Computed values

Compound, Space group, System, Theory, Softest optical mode frequency at q = 0 (negative if unstable) [cm-1]
monoclinic WMoTi4C4, "Pm, no. 6", ε_biax = +1.5% in the (001) plane, PET-MAD-S 1.6 (machine-learned potential), 97.39